In the lab, GaS (P63/mmc) shows a formation enthalpy of -209.3 kJ/mol (298 K). According to r2SCAN+D4, 2H-GaS has a formation enthalpy of -0.78 eV per atom.
At the r2SCAN+rVV10 level, borazine (B3N3H6) shows a formation enthalpy of -0.58 eV per atom.
According to r2SCAN meta-GGA, MnPtAu6 (C2/m) has a formation enthalpy of -0.10 eV per atom.
According to N12, SnCd3STe3 (Pm) has a formation enthalpy of -0.24 eV per atom.
At the r2SCAN meta-GGA level, SrCuS2 (P4/nmm) shows a formation enthalpy of -1.30 eV per atom.
At the r2SCAN meta-GGA level, Sc6PdCu2 (Immm) shows a formation enthalpy of -0.31 eV per atom.
According to r2SCAN meta-GGA, FeCo10B3 (Fm-3m) has a formation enthalpy of -0.08 eV per atom.
According to r2SCAN+rVV10, Bi3Te2S (P-3m1) has a formation enthalpy of -0.23 eV per atom.